Calculated properties

formula  space group  case  method  formation energy with Fermi level at valence band top (charge +1) [eV]  formation energy with Fermi level at valence band top (charge 0) [eV]  formation energy with Fermi level at valence band top (charge -1) [eV]
Ba3(PO4)2  R-3m  N on O's site, site 18h at 0.15 0.85 0.57, in the growth that favours it most  r2SCAN with HSE06 band edges  0.69  1.93  4.75